When NH4AgBr3 [P-4m2] is calculated with r2SCAN, the resistivity–mean free path product along the worst axis is 34.2 ×10⁻¹⁶ Ω m².
When Y5Sn4 [P6_3/mcm] is calculated with r2SCAN, the resistivity–mean free path product along the worst axis is 60.3 ×10⁻¹⁶ Ω m².